Computed values

Pmmn TaNi3(001) on Cmcm SnSe(010) by r2SCAN+rVV10 with HSE06 band edges (remark: this method failed a lab check: a barrier's change between two metals on one substrate) => electron barrier -0.06 eV, hole barrier 0.55 eV
orthorhombic IrGe (011)/monoclinic Ba3As14 (011) interface by r2SCAN+rVV10 with HSE06 band edges (remark: this method failed a lab check: a barrier's change between two metals on one substrate) => electron barrier 0.89 eV, hole barrier 0.86 eV
In (101) in contact with LaAlO3 (10−10) (rhombohedral perovskite structure) by r2SCAN+rVV10 with HSE06 band edges => electron barrier 1.37 eV
the interface of TiSi(001) on Si(111) by HSE06 (remark: an idealized interface; the same calculation in r2SCAN failed its lab check) => electron barrier 0.35 eV, hole barrier 0.80 eV
ScZn on InGaP2(001) by r2SCAN with HSE06 band edges (remark: this method failed its lab check) => electron barrier 0.70 eV, hole barrier 1.04 eV
Rh (001) in contact with YAlO3 (100) (orthorhombic perovskite structure) by r2SCAN+rVV10 with HSE06 band edges => electron barrier 3.71 eV
ML MoSe2/TiN (110) by r2SCAN+rVV10 with HSE06 band edges (remark: this method failed a lab check: a barrier's change between two contacts, against spectra) => electron barrier 0.441 eV, hole barrier 1.36 eV
P63/mmc Ti2AlN(0001) on Fm-3m Li3Sb(111) by r2SCAN+rVV10 with HSE06 band edges (remark: this method failed a lab check: a barrier's change between two metals on one substrate) => electron barrier -0.109 eV, hole barrier 1.14 eV